Calculated properties

Within PBE+U, CrO₇SrV₂ (Pmmn) is found to have a unit cell volume of 316.1 Å³ and a number of formula units Z of 2.

Pd (Fd3̄m) was studied in PBE, where its unit cell volume (24 atoms) equals 389.7 Å³.

Within PBE, ordered GaAs₀.₅Sb₀.₅ (Pmc2₁) is found to have a unit cell volume (8 atoms) of 214.3 Å³.

Within HSE06, ordered Al₀.₅Ga₀.₅Te (P4/mmm) is found to have a unit cell volume (4 atoms) of 99.04 Å³.